Computed values

r²SCAN+SOC run on Hf2Sb (I4/mmm, No. 139) finished: calculated band gap = 0.0 eV
r²SCAN+rVV10 run on CsErZnSe3 (Cmcm, No. 63), at 600 K finished: κ_L ∥ a (within one 100 nm grain) = 1.1 W/(m K), phonon thermal conductivity in the b direction inside one 100 nm grain = 0.31 W/(m K), c-axis κ_ph within one 100 nm crystallite = 0.68 W/(m K)
PBEsol run on Ga4AlAsN6 (R3, No. 146) finished: lowest zone-center optical phonon frequency (negative if imaginary) = 136.6 cm^-1, ε_∞ (isotropic average) = 7.261, n_∞ (orientational average) = 2.695
r²SCAN+rVV10 run on C18H14N4O2 (P-1) finished: calculated minimum direct energy gap = 3.14 eV
HSE06 run on Ca6GaN5 (P63/mcm, No. 193), Li incorporated on the Ca sublattice finished: E(0/-) - E_VBM = 0.59 eV, E_CBM - E(0/-) = 1.04 eV
linear response in LDA run on RbOs2O6 (Fd-3m, No. 227) finished: maximum Stoner product Iχ_0 = 0.60
r²SCAN+rVV10 run on KBiIn2Cl6 (R3, No. 146) finished: hole effective mass in the ab plane = 4.3 m₀, m_h* along c = 2.9 m₀
r²SCAN0 run on ScAl2BN4 (P2/m, No. 10), on the lattice of GaAl2BN4 finished: calculated direct band gap = 4.077 eV
r2SCAN run on Ga3BP4 (I-42m, No. 121), at 6 GPa finished: V/N = 17 Å3/atom
r2SCAN run on W2Co (I4/mcm, No. 140) finished: imaginary part of the dielectric constant due to interband transitions at 3 eV = 25, imaginary part of the dielectric constant due to interband transitions at 5 eV = 16
r2SCAN run on Y3AgSnS7 (P63, No. 173) finished: minimum Sn–S interatomic distance = 2.39 Å, minimum Ag–S interatomic distance = 2.52 Å, minimum Y–S interatomic distance = 2.72 Å
r²SCAN+rVV10 run on Ba2Sr5Bi3P2 (I4/mmm, No. 139) finished: average Ba Bader charge = 1.32 e, average Sr Bader charge = 1.38 e, average Bi Bader charge = -1.86 e, average P Bader charge = -1.98 e
r2SCAN run on LaRhGa11 (C2/m, No. 12) finished: width of the energy range where the principal components of Re ε differ in sign = 0.00 eV, ⟨ε_2^inter⟩ (800–2500 nm) = 86
r2SCAN run on CdZnGe2P4 (I-4), at 300 K finished: κ_L along a = 19 W/(m K), κ_L along b = 19 W/(m K), c-axis lattice thermal conductivity = 19 W/(m K)
PBEsol run on SnMoGe2 (Pmc21, No. 26) finished: formation energy from the elements = 0.2 eV atom⁻¹
r2SCAN run on CaFe2SiP (I4mm, No. 107) finished: density of states within about 0.2 eV of the Fermi energy = 0.746 states/eV per atom